Calculated properties

Compound & Space group & Functional & Remark & Result \\
\hline
monoclinic gallium(III) sulfide & Cc & r2SCAN & signs depend on the cell's orientation & piezoelectric charge coefficient d31 0.3 pC/N; piezoelectric charge coefficient d32 1.6 pC/N; piezoelectric charge coefficient d33 -0.7 pC/N; piezoelectric charge coefficient d35 1.0 pC/N \\
Mg2Si2AsP3 & C2 & r2SCAN & signs depend on the cell's orientation & piezoelectric charge coefficient d14 -4.7 pC/N; piezoelectric charge coefficient d16 4.4 pC/N; piezoelectric charge coefficient d21 1.0 pC/N; piezoelectric charge coefficient d22 0.2 pC/N; piezoelectric charge coefficient d23 -1.2 pC/N; piezoelectric charge coefficient d25 -0.9 pC/N \\
orthorhombic mercury(II) hydroxide fluoride & P2_12_12_1 & r2SCAN & signs depend on the cell's orientation & piezoelectric charge coefficient d14 0.7 pC/N; piezoelectric charge coefficient d25 3.8 pC/N; piezoelectric charge coefficient d36 0.7 pC/N \\
tetragonal chromium niobate & I4_1md & r2SCAN+U and HSE06 & signs depend on the cell's orientation & piezoelectric charge coefficient d15 -12.8 pC/N; piezoelectric charge coefficient d31 1.1 pC/N; piezoelectric charge coefficient d33 -2.4 pC/N \\
monoclinic Cu2CdSiTe2S2 & C2 & r2SCAN & signs depend on the cell's orientation & piezoelectric charge coefficient d34 -2.4 pC/N; piezoelectric charge coefficient d36 -2.7 pC/N \\
CaMn4O6 & P21 & r2SCAN+U and HSE06 & signs depend on the cell's orientation & piezoelectric charge coefficient d34 -1.9 pC/N; piezoelectric charge coefficient d36 -2.7 pC/N \\
trigonal InSnAsSe & P3m1 & r2SCAN+rVV10 and r2SCAN & signs depend on the cell's orientation & piezoelectric charge coefficient d15 -1.2 pC/N; piezoelectric charge coefficient d22 0.9 pC/N; piezoelectric charge coefficient d31 2.6 pC/N; piezoelectric charge coefficient d33 -6.8 pC/N \\
tetragonal BeCdSi2As4 & I-4 & r2SCAN & signs depend on the cell's orientation & piezoelectric charge coefficient d14 1.3 pC/N; piezoelectric charge coefficient d15 -0.2 pC/N; piezoelectric charge coefficient d31 0.4 pC/N; piezoelectric charge coefficient d36 2.5 pC/N \\
monoclinic MgMn4O8 & Pc & r2SCAN+U and HSE06 & signs depend on the cell's orientation & piezoelectric charge coefficient d11 0.1 pC/N; piezoelectric charge coefficient d12 -1.2 pC/N; piezoelectric charge coefficient d13 0.5 pC/N; piezoelectric charge coefficient d15 1.6 pC/N; piezoelectric charge coefficient d24 -1.9 pC/N; piezoelectric charge coefficient d26 -0.8 pC/N \\
monoclinic Zn2Sn2As3P & C2 & r2SCAN+rVV10 and r2SCAN & signs depend on the cell's orientation & piezoelectric charge coefficient d34 -0.5 pC/N; piezoelectric charge coefficient d36 -0.6 pC/N \\
rhombohedral Bi2Ge2Te5 & R3m & r2SCAN+rVV10 and r2SCAN & signs depend on the cell's orientation & piezoelectric charge coefficient d15 -8.0 pC/N; piezoelectric charge coefficient d22 -12.9 pC/N; piezoelectric charge coefficient d31 4.7 pC/N; piezoelectric charge coefficient d33 -22.1 pC/N \\
Mg2InWO6 & P1 & r2SCAN+U and HSE06 & signs depend on the cell's orientation & piezoelectric charge coefficient d11 0.0 pC/N; piezoelectric charge coefficient d12 1.7 pC/N; piezoelectric charge coefficient d13 0.0 pC/N; piezoelectric charge coefficient d14 -0.6 pC/N; piezoelectric charge coefficient d15 6.8 pC/N; piezoelectric charge coefficient d16 -4.8 pC/N \\
triclinic Zr7O11N2 & P1 & r2SCAN & signs depend on the cell's orientation & piezoelectric charge coefficient d21 -1.7 pC/N; piezoelectric charge coefficient d22 0.6 pC/N; piezoelectric charge coefficient d23 -0.2 pC/N; piezoelectric charge coefficient d24 1.9 pC/N; piezoelectric charge coefficient d25 -3.4 pC/N; piezoelectric charge coefficient d26 -5.9 pC/N \\
triclinic ZnInGaSe3S & P1 & r2SCAN+rVV10 and r2SCAN & signs depend on the cell's orientation & piezoelectric charge coefficient d31 1.9 pC/N; piezoelectric charge coefficient d32 -1.7 pC/N; piezoelectric charge coefficient d33 -0.3 pC/N; piezoelectric charge coefficient d34 0.7 pC/N; piezoelectric charge coefficient d35 0.2 pC/N; piezoelectric charge coefficient d36 7.5 pC/N \\
tetragonal CrTiSbO6 & P4_2nm & r2SCAN+U and HSE06 & signs depend on the cell's orientation & piezoelectric charge coefficient d15 -4.1 pC/N; piezoelectric charge coefficient d31 -1.5 pC/N; piezoelectric charge coefficient d33 1.3 pC/N \\
tetragonal AgGaAl4S8 & P-42m & r2SCAN & signs depend on the cell's orientation & piezoelectric charge coefficient d14 -6.2 pC/N; piezoelectric charge coefficient d36 -3.4 pC/N \\
MgZn3O4 & Cm & r2SCAN & signs depend on the cell's orientation & piezoelectric charge coefficient d11 -5.6 pC/N; piezoelectric charge coefficient d12 5.7 pC/N; piezoelectric charge coefficient d13 -0.7 pC/N; piezoelectric charge coefficient d15 -17.5 pC/N; piezoelectric charge coefficient d24 5.2 pC/N; piezoelectric charge coefficient d26 10.3 pC/N \\
monoclinic LaMoO4Br & Pc & r2SCAN & signs depend on the cell's orientation & piezoelectric charge coefficient d11 0.0 pC/N; piezoelectric charge coefficient d12 -0.2 pC/N; piezoelectric charge coefficient d13 0.1 pC/N; piezoelectric charge coefficient d15 -2.0 pC/N; piezoelectric charge coefficient d24 -0.4 pC/N; piezoelectric charge coefficient d26 -0.5 pC/N \\
orthorhombic PtSnS & Pca2_1 & r2SCAN & signs depend on the cell's orientation & piezoelectric charge coefficient d15 -2.9 pC/N; piezoelectric charge coefficient d24 -1.1 pC/N; piezoelectric charge coefficient d31 -1.6 pC/N; piezoelectric charge coefficient d32 0.3 pC/N; piezoelectric charge coefficient d33 0.7 pC/N \\
rhombohedral CaZn2TeO6 & R3 & r2SCAN & signs depend on the cell's orientation & piezoelectric charge coefficient d11 -6.6 pC/N; piezoelectric charge coefficient d14 -3.2 pC/N; piezoelectric charge coefficient d15 12.2 pC/N; piezoelectric charge coefficient d22 -0.1 pC/N; piezoelectric charge coefficient d31 3.2 pC/N; piezoelectric charge coefficient d33 3.8 pC/N \\
CuAu-ordered copper aluminum diselenide & - & r2SCAN+rVV10 and r2SCAN & signs depend on the cell's orientation & piezoelectric charge coefficient d15 2.1 pC/N; piezoelectric charge coefficient d31 0.3 pC/N \\
CdZnS2 & Cm & r2SCAN & signs depend on the cell's orientation & piezoelectric charge coefficient d31 1.0 pC/N; piezoelectric charge coefficient d32 -2.5 pC/N; piezoelectric charge coefficient d33 1.3 pC/N; piezoelectric charge coefficient d35 -4.5 pC/N \\
cristobalite-like GeSe2 & I-42d & r2SCAN+rVV10 and r2SCAN & signs depend on the cell's orientation & piezoelectric charge coefficient d14 -1.7 pC/N; piezoelectric charge coefficient d36 10.1 pC/N \\
monoclinic Rb3VO(CO3)(O2)2 & Cm & r2SCAN & signs depend on the cell's orientation & piezoelectric charge coefficient d31 1.6 pC/N; piezoelectric charge coefficient d32 -4.1 pC/N; piezoelectric charge coefficient d33 3.5 pC/N; piezoelectric charge coefficient d35 3.8 pC/N \\